{"compound": "BaAu2BP", "space_group": "I4mm", "method": "SevenNet-l3i5 (machine-learned potential)", "remark": "doubtful: it relaxed to a cell whose proportions differ from the given one's by over 8%", "unit cell volume [Å³]": 224.0, "number of atoms in the cell": 10}
{"compound": "SrCa8Mg2", "space_group": "C2/m", "method": "DFT (r2SCAN)", "unit cell volume [Å³]": 909.9, "number of formula units Z": 2}
{"compound": "ScCuS2", "space_group": "P3m1", "method": "DFT (PBEsol)", "unit cell volume (Z = 1) [Å³]": 70.03}
{"compound": "ordered Cd0.25Zn0.75Se0.25Te0.75", "space_group": "Amm2", "method": "HSE03", "cell volume [Å³]": 464.6, "number of atoms in the cell": 16}